HfNi2Si2 in I4/mmm; HSE; DOS within ~0.2 eV of E_F 0.320 states/eV per atom
GaPdRhZn(110) in F-43m, 8.5 Å thick; vdW-DF3-opt1 (remark: doubtful); DOS within ~0.2 eV of E_F 0.398 states/eV per atom
CrH6InSn in P-6m2; r2SCAN+rVV10; DOS within ~0.2 eV of E_F 0.057 states/eV per atom; near-E_F spin polarization -59.78 %; highest spin moment of any atom 0.805 Bohr magnetons
Nb2Si in P63/mmc, on the lattice of Hf2Si; HSE; DOS within ~0.2 eV of E_F 0.731 states/eV per atom
Au5Bi4Cu, slab model of the (110) surface, approximately 12 Å thick; GGA-PBEsol; DOS within ~0.2 eV of E_F 0.496 states/eV per atom
AlFeTl in I4mm; PBEsol+SOC; DOS within ~0.2 eV of E_F 0.977 states/eV per atom; highest spin moment of any atom 1.364 Bohr magnetons; maximum absolute m_orb over all atomic sites 0.056 Bohr magnetons
LaYPd2In4 in Amm2; r2SCAN+D3(BJ)-ATM; DOS within ~0.2 eV of E_F 0.570 states/eV per atom
AlTi2 in Immm; GGA-PBEsol; DOS within ~0.2 eV of E_F 0.779 states/eV per atom; mean Fermi velocity ⟨v_F⟩ 2.551 10⁵ m/s; orientationally averaged unscreened plasma frequency 3.334 eV; orientationally averaged ρλ figure of merit 16.82 10⁻¹⁶ Ω m²